Q: What does DFT-HSE06 give for a random solid solution of Bi0.75Lu0.25VO4 in I41/amd, #141?
A: The gaps to the conduction edge at other points (Γ) is 4.18 eV.

Task: estimate the DFT-HSE06 result for a random solid solution of Bi2O2Te0.25Se0.75 in I4/mmm, #139.
Answer: gaps to the conduction edge at other points (zone-boundary point k = (0.5, 0.5, 0)) 1.14 eV

Q: What does DFT-HSE06 give for a random solid solution of CuAl0.5In0.5Te2 in I-42d, #122?
A: The gaps to the conduction edge at other points (zone-boundary point k = (0.5, 0.5, 0)) is 1.82 eV and the gaps to the conduction edge at other points (near k = (0.06, 0, 1)) is 2.00 eV.

Q: What does DFT-HSE06 give for a random solid solution of MgMo0.5W0.5O4 in P2/c, #13?
A: The gaps to the conduction edge at other points (near k = (0, 0.34, 0)) is 4.27 eV, the gaps to the conduction edge at other points (near k = (0.5, 0.44, 0)) is 4.44 eV, the gaps to the conduction edge at other points (near k = (0.26, 0.36, −0.25)) is 4.44 eV, the gaps to the conduction edge at other points (near k = (0.4, 0.29, 0.11)) is 4.48 eV and the gaps to the conduction edge at other points (Γ) is 4.54 eV.